Computed values

Crystal  Space group  System  Method  Result  observed
Sr2CaPbTe4  P2/m  -  MACE-MPA-0 (machine-learned potential)  lowest zone-center optical phonon frequency (negative if imaginary) 42.61 cm-1  -
Ca3AlN3  P4/mmm  +1% uniaxial strain along [001]  PBEsol  lowest zone-center optical phonon frequency (negative if imaginary) 117.1 cm-1  -
ordered KLiS0.5Se0.5  P4mm  -  BLYP  lowest zone-center optical phonon frequency (negative if imaginary) 93.09 cm-1  -
hexagonal gallium(III) sulfide  -  -  r2SCAN  lowest zone-center optical phonon frequency (negative if imaginary) 45.09 cm-1; mean electronic dielectric constant ε_∞ 5.461; directionally averaged long-wavelength refractive index 2.337; refractive index difference n_e − n_o 0.030  Ga2S3 (β, monoclinic, Cc): size of the birefringence 0.0239 (single crystal); Ga2S3 (γ, F-43m): electronic permittivity 5.8 (298 K, infrared reflectivity)
vacancy-ordered double perovskite Cs2PtBr6  Fm-3m  -  PBEsol  lowest zone-center optical phonon frequency (negative if imaginary) 41.74 cm-1  -
ordered Ta0.5Nb0.5Co2  F-43m  -  MACE-MPA-0 (machine-learned potential)  lowest zone-center optical phonon frequency (negative if imaginary) 72.10 cm-1  -
MnIn  P6/mmm  +2% uniaxial strain along [11-20]  HSE12  lowest zone-center optical phonon frequency (negative if imaginary) 53.15 cm-1  -
MgMnCo2  P4/mmm  -2.25% biaxial strain in the (001) plane  r2SCAN  lowest zone-center optical phonon frequency (negative if imaginary) 197.8 cm-1  -
W5Ru3  Pm  -  MACE-MPA-0 (machine-learned potential)  lowest zone-center optical phonon frequency (negative if imaginary) 25.56 cm-1  -
CsKSnF6  P312  -  SevenNet-l3i5 (machine-learned potential)  lowest zone-center optical phonon frequency (negative if imaginary) 30.46 cm-1  -
Ti2Se  P63/mmc  on the lattice of Ti2S  HSE06  lowest zone-center optical phonon frequency (negative if imaginary) 116.1 cm-1  -
Cs5AgCl4  I4/mmm  -0.8% uniaxial strain along [001]  PET-MAD-S 1.6 (machine-learned potential)  lowest zone-center optical phonon frequency (negative if imaginary) 16.25 cm-1  -
CaAlIn5  P4/mmm  -  PET-MAD-S 1.6 (machine-learned potential)  lowest zone-center optical phonon frequency (negative if imaginary) 40.43 cm-1  -
ordered HgS0.75Se0.25  I4/mmm  -  HSE06  lowest zone-center optical phonon frequency (negative if imaginary) 35.60 cm-1  -
HfPd5Zn  P4/mmm  -  PET-OMat-S (machine-learned potential)  lowest zone-center optical phonon frequency (negative if imaginary) 94.39 cm-1  -
Ag2CdZrS4  I-42m  -1.5% biaxial strain in the (100) plane, other dimensions held  r2SCAN  lowest zone-center optical phonon frequency (negative if imaginary) 28.92 cm-1  -
La2Ni2AlSi  P4mm  -  r2SCAN  lowest zone-center optical phonon frequency (negative if imaginary) 80.04 cm-1  -
CaSc2ZrO6  R3  +1.2% shear strain between [11-20] and [0001]  r2SCAN  lowest zone-center optical phonon frequency (negative if imaginary) 175.8 cm-1; mean electronic dielectric constant ε_∞ 4.173; directionally averaged long-wavelength refractive index 2.043  -
Hg3SSe2  I-4m2  on the lattice of Cd3SSe2  Stillinger-Weber (force field)  lowest zone-center optical phonon frequency (negative if imaginary) 54.63 cm-1  -
ordered Sn0.5Ge0.5S0.25Se0.5Te0.25  Pmm2  -  r2SCAN  lowest zone-center optical phonon frequency (negative if imaginary) -142.6 cm-1  -
CdCO3 (cadmium carbonate)  R-3c  on the lattice of ZnCO3  PBEsol  lowest zone-center optical phonon frequency (negative if imaginary) -144.6 cm-1; mean electronic dielectric constant ε_∞ 3.525; directionally averaged long-wavelength refractive index 1.877; refractive index difference n_e − n_o -0.247  unstrained CdCO3 (calcite type, R-3c): refractive index 1.828 (at 589 nm, in the basal plane)
YMn2GeSi  I4mm  -  PBEsol  lowest zone-center optical phonon frequency (negative if imaginary) 158.3 cm-1  -
Sc4As3Se  Cmmm  on the lattice of Sc4Sb3Se  PBEsol  lowest zone-center optical phonon frequency (negative if imaginary) 96.30 cm-1  -
ZnBiTe  Pmn21  -  PBEsol  lowest zone-center optical phonon frequency (negative if imaginary) 20.86 cm-1  -